Calculated properties

MgSiAsP (No. 24), Fe substituting for Mg by r2SCAN with HSE06 band edges → ZPL energy for electron capture by the +1 charge state 1.44 eV, structural relaxation energy after a defect of charge +1 captures an electron 0.13 eV, free-to-bound emission peak (radiative electron capture, initial q = +1) 1.32 eV, PL band width W(300 K) for electron capture by the +1 state 0.19 eV
Au4Pd4Mn (No. 139) by DFT-r2SCAN → interband imaginary permittivity ε″ at 3 eV 12, interband imaginary permittivity ε″ at 5 eV 4.8
Mn3ZnC (Pm-3m) by PBEsol+DMFT → maximum long-time d-shell magnetic moment in the paramagnetic phase 2.806 μB, largest instantaneous d-electron local moment 3.152 μB
InAg3F6 (No. 167) by DFT-HSE06 → calculated energy gap 2.9 eV
Al3Ir5 (No. 123) by DFT-r2SCAN → formation energy per atom -0.6 eV per atom
C12H16CoN2O8 (No. 44) by r2SCAN+rVV10 → effective mass of electrons 10.00 m0
MnSO4 (No. 63) by r2SCAN+U → rms displacement u_rms of O along [100] at T = 298 K 0.102 Å, rms displacement of O along the b axis at 298 K 0.107 Å, root-mean-square displacement of oxygen along the c axis at 298 K 0.106 Å
Al2AsP (No. 115), P vacancy by r2SCAN with HSE06 band edges (remark: further charges may be stable) → zero-phonon line (ZPL) for hole capture at q = 0 1.51 eV, relaxation energy for hole capture in charge state 0 0.56 eV, mean phonon energy Eph for capture of a hole by the 0 charge state 26 meV, lower limit of the Huang-Rhys parameter for hole capture at q = 0 21.8, classical energy barrier for hole capture by multiphonon emission at charge 0 0.41 eV, emission peak energy for radiative hole capture in charge state 0 0.95 eV